Simulation summary

| Crystal | Theory | Remark | Vibrational entropy at 300 K [k_B per atom] | Zero-point energy [meV/atom] |
|---|---|---|---|---|
| amorphous Ge20As19Te61 | r2SCAN+rVV10 | a learned potential made the glass | 5.57 | 20.9 |
| a-Ge15Te78Se7 | r2SCAN+rVV10 | a learned potential made the glass | 5.89 | 19.0 |
| amorphous In61Si21Ga11W7 oxide | r2SCAN+rVV10 | a learned potential made the glass | 2.41 | 73.0 |
| amorphous 43.9Al2O3-56.1ZrO2 (mol%) | r2SCAN+rVV10 | a learned potential made the glass | 1.85 | 81.3 |
| a-Ge17Se83 | r2SCAN+rVV10 | a learned potential made the glass | 5.06 | 26.8 |
| Ti46P24Ta15Zr15 metallic glass | r2SCAN | a learned potential made the glass | 3.56 | 38.6 |
| amorphous Ge25As14Se55Te6 | r2SCAN+rVV10 | a learned potential made the glass | 4.88 | 27.3 |
| a-Ge44Te45Se11 | r2SCAN+rVV10 | a learned potential made the glass | 5.39 | 21.8 |
| a-Si0.87Al0.13O0.908N0.685 | r2SCAN+rVV10 | a learned potential made the glass | 1.42 | 106 |
| Ni61Si39 metallic glass | r2SCAN | a learned potential made the glass | 3.18 | 44.2 |
| a-Sb34Ge32Te34 | r2SCAN+rVV10 | a learned potential made the glass | 5.50 | 21.0 |
| Co71Ti15B14 metallic glass | r2SCAN | a learned potential made the glass | 3.20 | 44.8 |
| a-Ge20Se42Te38 | r2SCAN+rVV10 | a learned potential made the glass | 5.35 | 23.7 |
| amorphous Hf79La21 oxide | r2SCAN+rVV10 | a learned potential made the glass | 2.60 | 63.9 |
| a-Si0.59Ca0.26B0.15O0.85N0.543 | r2SCAN+rVV10 | a learned potential made the glass | 1.71 | 101 |
| Co67Hf20Nb13 metallic glass | r2SCAN | a learned potential made the glass | 4.05 | 31.1 |
| a-B11C56H33 (density 2.242 g/cm³) | r2SCAN+rVV10 | a learned potential made the glass; the glass is under strong stress | 0.556 | 211 |
| amorphous 42.7La2O3-16.2Nb2O5-29.1SiO2-12Bi2O3 (mol%) | r2SCAN+rVV10 | a learned potential made the glass | 2.78 | 64.5 |
| amorphous Al80Zr20 oxide | r2SCAN+rVV10 | a learned potential made the glass | 1.71 | 86.0 |
| amorphous 58.2HfO2-26.2La2O3-15.6Sc2O3 (mol%) | r2SCAN+rVV10 | a learned potential made the glass | 2.67 | 60.7 |
| a-B62N29C9 (density 3.236 g/cm³) | r2SCAN+rVV10 | a learned potential made the glass; the glass is under strong stress | 0.577 | 150 |
| amorphous 35.8La2O3-30.8Al2O3-33.3HfO2 (mol%) | r2SCAN+rVV10 | a learned potential made the glass | 2.50 | 67.9 |
| amorphous 52.7Ta2O5-47.3SiO2 (mol%) | r2SCAN+rVV10 | a learned potential made the glass | 2.24 | 81.1 |
| amorphous 61.4ZrO2-13.6Ta2O5-25TiO2 (mol%) | r2SCAN+rVV10 | a learned potential made the glass | 2.26 | 70.7 |